{"compound": "ordered In0.75Al0.25Sb", "space_group": "P-43m", "system": "121Sb Mössbauer resonance", "method": "r2SCAN+rVV10", "Sb Mössbauer isomer shift with respect to InSb [mm/s]": 0.74, "e²qQ for Sb [mm/s]": 1.12, "V_zz(Sb) [×10²¹ V/m²]": -2.56, "asymmetry parameter η of the Sb EFG tensor": 0.00}
{"compound": "Sr3SbAs", "space_group": "P2_1/c", "system": "121Sb Mössbauer resonance", "method": "r2SCAN+rVV10", "Sb Mössbauer isomer shift with respect to InSb [mm/s]": 1.43, "e²qQ for Sb [mm/s]": 1.49, "V_zz(Sb) [×10²¹ V/m²]": -3.40, "asymmetry parameter η of the Sb EFG tensor": 0.70}
{"compound": "La4Sb2PN2", "space_group": "C2/m", "system": "121Sb Mössbauer resonance", "method": "r2SCAN+rVV10", "Sb Mössbauer isomer shift with respect to InSb [mm/s]": -0.18, "e²qQ for Sb [mm/s]": -12.75, "V_zz(Sb) [×10²¹ V/m²]": 29.1, "asymmetry parameter η of the Sb EFG tensor": 0.92}
{"compound": "RuTi6Sb2", "space_group": "P-62m", "system": "121Sb Mössbauer resonance", "method": "r2SCAN", "Sb Mössbauer isomer shift with respect to InSb [mm/s]": 2.07, "e²qQ for Sb [mm/s]": -2.60, "V_zz(Sb) [×10²¹ V/m²]": 5.93, "asymmetry parameter η of the Sb EFG tensor": 0.01}
{"compound": "InPt9Sb2", "space_group": "P4/mmm", "system": "121Sb Mössbauer resonance", "method": "r2SCAN", "Sb Mössbauer isomer shift with respect to InSb [mm/s]": 0.86, "e²qQ for Sb [mm/s]": -0.40, "V_zz(Sb) [×10²¹ V/m²]": 0.91, "asymmetry parameter η of the Sb EFG tensor": 0.00}
{"compound": "Mn2SbAs", "space_group": "P-6m2", "system": "121Sb Mössbauer spectrum", "method": "r2SCAN", "Sb Mössbauer isomer shift with respect to InSb [mm/s]": -0.14, "e²qQ for Sb [mm/s]": -0.43, "V_zz(Sb) [×10²¹ V/m²]": 0.97, "asymmetry parameter η of the Sb EFG tensor": 0.00}
{"compound": "EuSbO4", "space_group": "P2_1/c", "system": "121Sb Mössbauer resonance", "method": "r2SCAN", "Sb Mössbauer isomer shift with respect to InSb [mm/s]": 8.13, "e²qQ for Sb [mm/s]": -2.50, "V_zz(Sb) [×10²¹ V/m²]": 5.69, "asymmetry parameter η of the Sb EFG tensor": 0.17}